formula, symmetry, method, remark, result
tetragonal Zn3RuY4, "P4/mmm, tetragonal", PET-OMat-S (machine-learned potential), -, conventional cell volume (Z = 1) 177.0 Å³; volume per atom 22.12 Å³
trigonal ordered In0.75Ga0.25Te0.25Se0.75, "P3m1, trigonal", PBE+D3(BJ), -, conventional cell volume 236.7 Å³; number of atoms in the cell 8; volume per atom 29.59 Å³
Nd2Zn3P4, P63/mmc, r²SCAN, -, conventional cell volume 382.7 Å³; number of atoms in the cell 18
tetragonal Hf2Ge, "I4/mcm, tetragonal", r²SCAN, -, conventional cell volume (Z = 4) 230.3 Å³
KBr, P63/mmc, r2SCAN+D4, -, conventional cell volume (Z = 2) 177.2 Å³; volume per atom 44.30 Å³
monoclinic FeMnF6, "P21/c, monoclinic", r2SCAN+U, -, conventional cell volume 206.1 Å³; number of formula units Z 2; volume per atom 12.88 Å³
tetragonal Cu4Ag3Rh, "I4/mmm, tetragonal", r²SCAN, -, conventional cell volume 222.3 Å³; number of formula units Z 2; volume per atom 13.90 Å³
La3Zn2CdGa9, F222, GGA-PBEsol, doubtful: it relaxed to a cell whose proportions differ from the given one's by over 8%, conventional cell volume 1185 Å³; number of formula units Z 4
orthorhombic Ag2Br, "Cmcm, orthorhombic", rev-vdW-DF2, -, conventional cell volume (Z = 4) 276.2 Å³; volume per atom 23.02 Å³
BaSn3, Pm-3m, GGA-PBE, -, conventional cell volume (4 atoms) 123.9 Å³; volume per atom 30.98 Å³
cubic WMoNa4O8, "F-43m, cubic", GGA-PBEsol, -, conventional cell volume 755.1 Å³; number of formula units Z 4; volume per atom 13.48 Å³
GeCSi6, Cm, GGA-PBEsol, -, conventional cell volume 287.1 Å³; number of formula units Z 2